{"formula": "HfSi2Ge3", "sg": "P3m1, #156", "xc": "PBEsol", "unit cell volume [Å³]": 140.6, "number of formula units Z": 1}
{"formula": "Ba2Mg3Ag", "sg": "R-3m, #166", "xc": "N12", "unit cell volume (hexagonal axes) [Å³]": 561.9, "number of atoms in the cell": 18}
{"formula": "VSi", "sg": "F-43m, #216", "xc": "PET-OMat-S (machine-learned potential)", "unit cell volume (8 atoms) [Å³]": 170.4}
{"formula": "MnIr3", "sg": "P6_3/mmc, #194", "xc": "PET-OMat-S (machine-learned potential)", "remark": "not the ground state", "unit cell volume [Å³]": 110.3, "number of formula units Z": 2, "volume per atom [Å³]": 13.79}
{"formula": "NaRbTe", "sg": "F-43m, #216", "xc": "r²SCAN+rVV10", "unit cell volume (Z = 4) [Å³]": 508.2}
{"formula": "WC-type chromium monocarbide", "xc": "PBE", "unit cell volume (2 atoms) [Å³]": 16.56}
{"formula": "Li2CeI8", "sg": "C2/m, #12", "xc": "r²SCAN+rVV10", "unit cell volume (Z = 2) [Å³]": 983.8}
{"formula": "Hf2Ti2C3", "sg": "R-3m, #166", "xc": "r2SCAN", "unit cell volume (hexagonal axes) [Å³]": 273.4, "number of formula units Z": 3}
{"formula": "lithium phosphide", "sg": "P6/mmm, #191", "xc": "PBE", "unit cell volume [Å³]": 78.73, "number of formula units Z": 1, "volume per atom [Å³]": 19.68}
{"formula": "ZrTa3Si2", "sg": "Fmm2, #42", "xc": "PBEsol", "unit cell volume (Z = 4) [Å³]": 395.3}
{"formula": "Ta4CdC2P", "sg": "Amm2, #38", "xc": "r2SCAN", "unit cell volume (16 atoms) [Å³]": 233.6}
{"formula": "Y5Pb3", "sg": "P6_3/mcm, #193", "xc": "r2SCAN", "unit cell volume (Z = 2) [Å³]": 471.7}
{"formula": "phenacite-type germanium nitride", "xc": "PET-MAD-S 1.6 (machine-learned potential)", "unit cell volume (Z = 2) [Å³]": 172.3}
{"formula": "TaPdTe3S", "sg": "P3m1", "xc": "r²SCAN+D3(BJ)", "unit cell volume [Å³]": 147.0, "number of formula units Z": 1}
{"formula": "LaIrGa2", "sg": "Cmcm", "xc": "PBEsol", "unit cell volume [Å³]": 326.1, "number of atoms in the cell": 16}
{"formula": "Ti2CoAl2", "sg": "I4mm, #107", "xc": "PBEsol", "unit cell volume [Å³]": 142.5, "number of formula units Z": 2, "volume per atom [Å³]": 14.25}
{"formula": "Sc3BiO", "sg": "Pm-3m, #221", "xc": "r²SCAN+rVV10", "unit cell volume (Z = 1) [Å³]": 89.95}
{"formula": "BaPdO(AsO4)", "sg": "C2/c, #15", "xc": "r2SCAN", "unit cell volume [Å³]": 492.8, "number of atoms in the cell": 32, "volume per atom [Å³]": 15.40}
{"formula": "TiNiAl2", "sg": "P4/mmm", "xc": "r²SCAN+rVV10", "unit cell volume (4 atoms) [Å³]": 54.92}
{"formula": "Sc2Ni9Al", "sg": "P4/mmm, #123", "xc": "r2SCAN", "unit cell volume (12 atoms) [Å³]": 142.9}
{"formula": "ordered Zr0.5Ti0.5Cu", "sg": "Cm, #8", "xc": "PBEsol", "unit cell volume (24 atoms) [Å³]": 367.5, "volume per atom [Å³]": 15.31}
{"formula": "KSbCrO3", "sg": "Imm2, #44", "xc": "MACE-MPA-0 (machine-learned potential)", "remark": "doubtful: it relaxed to a cell whose proportions differ from the given one's by over 8%", "unit cell volume [Å³]": 184.6, "number of formula units Z": 2}
{"formula": "Cs2H2FI3", "sg": "Fmm2", "xc": "HSE06", "unit cell volume [Å³]": 1314, "number of atoms in the cell": 32, "volume per atom [Å³]": 41.06}
{"formula": "211 MAX phase Zr2AlC", "xc": "HSE06", "unit cell volume [Å³]": 137.8, "number of formula units Z": 2}
{"formula": "Na4BrCl3", "sg": "Pm-3m, #221", "xc": "PET-OMAD-S (machine-learned potential)", "unit cell volume [Å³]": 185.2, "number of formula units Z": 1, "volume per atom [Å³]": 23.15}
{"formula": "tetragonal rutile tin dioxide", "xc": "PBEsol", "unit cell volume [Å³]": 75.41, "number of atoms in the cell": 6, "volume per atom [Å³]": 12.57}
{"formula": "NiSnSb2", "sg": "Immm", "xc": "r2SCAN", "unit cell volume [Å³]": 764.2, "number of atoms in the cell": 32, "volume per atom [Å³]": 23.88}
{"formula": "DyTiO3Cl", "sg": "C2/m, #12", "xc": "HSE06", "unit cell volume [Å³]": 357.4, "number of formula units Z": 4}
{"formula": "Eu2SeBr2", "sg": "P-3m1, #164", "xc": "r²SCAN+rVV10", "unit cell volume [Å³]": 160.7, "number of formula units Z": 1, "volume per atom [Å³]": 32.14}
{"formula": "LiCu3Ti2O6", "sg": "C2/m, #12", "xc": "r2SCAN", "unit cell volume (24 atoms) [Å³]": 265.0}
{"formula": "cubic Laves phase HfZn2", "xc": "rev-vdW-DF2", "unit cell volume (24 atoms) [Å³]": 386.6}
{"formula": "Zr3Ru3V2Si", "sg": "P-6, #174", "xc": "r2SCAN", "unit cell volume (Z = 1) [Å³]": 148.0}